Simulation summary

Within DFT-r2SCAN, PdZnIn [I4/mmm] is found to have an ε″ (interband, 0.5 eV) of 57, an ε″ (interband, 0.75 eV) of 32, an ε″ (interband, 1 eV) of 27, an ε″ (interband, 1.25 eV) of 22, an ε″ (interband, 1.5 eV) of 15 and an ε″ (interband, 2 eV) of 7.1.